DFT results

compound; symmetry; theory; average volume per atom [Å3/atom]
C8H10Cl2N6Zn; #15; r2SCAN+rVV10; 11
Ba5MnN5; #12; DFT-r2SCAN; 25